Compound	Space group	Case	Theory	Eu Mössbauer isomer shift with respect to EuF3 [mm/s]	Quadrupole coupling eQV_zz at the Eu site [mm/s]	Vzz(Eu) [×10²¹ V/m²]	EFG asymmetry parameter η at the Eu site
EuZn2	Imma	Eu-151 Moessbauer spectrometry	DFT (r2SCAN)	-6.9	7.29	5.80	0.21